First-principles data

HSE06 predicts that RbTaB₂O₆ in Pmn2₁ has a calculated E_gap of 5.16 eV.
r2SCAN+SOC gives CuInTeS in R3m (remark: The undoped crystal's own electrons and holes change the coefficient by 10 μV/K or more up to 10²¹ per cm³ at 300 K, up to 10²¹ at 600 K and up to 10²¹ at 900 K, and the second set's often at heavier doping and lower temperature too. Those values, of which some even have their sign reversed, hang on the overlap, and on giving electrons and holes the same relaxation time. r2SCAN can close a real gap. HSE06 gives these bands no gap) a σa/τ (undoped, 300 K) of 55 ×10¹⁸ per Ω m s, a σa/τ (undoped, 600 K) of 58 ×10¹⁸ per Ω m s, a σa/τ (undoped, 900 K) of 65 ×10¹⁸ per Ω m s, an undoped conductivity σ along lattice vector c divided by scattering time τ at 300 K of 28 ×10¹⁸ per Ω m s, an undoped conductivity σ along lattice vector c divided by scattering time τ at 600 K of 31 ×10¹⁸ per Ω m s and an undoped conductivity σ along lattice vector c divided by scattering time τ at 900 K of 35 ×10¹⁸ per Ω m s.
DD-RSH-CAM gives O vacancy in Mg3V2O8 in R-3m (site 18h at 0.15 0.85 0.58) (remark: further charges may be stable) a donor level (0/+1) above Ev of 4.78 eV and a donor level (0/+1) below Ec of 2.14 eV.
r2SCAN predicts that La₂Ni₃RuSi₄ in P-4m2 has a color coordinate L* of 76, a CIELAB red-green coordinate a* of -2, a b* of 3 and a C* (CIELAB color) of 4.
r2SCAN predicts that TiNbRu₂ in Pm-3m has a modulus of rigidity of 82 GPa and an elastic modulus of 222 GPa.
r2SCAN predicts that PrHo3S6 in P21/m has a B0 of 79 GPa.
r2SCAN+rVV10 gives FrLi₂As in Pmmn a calculated E_gap of 0.74 eV.
r2SCAN+rVV10 gives Sc₂Br₂Cl in C2/m an average Bader charge of Sc of 1.10 e, an average Bader charge of Br of -0.71 e and an average Bader charge of Cl of -0.79 e.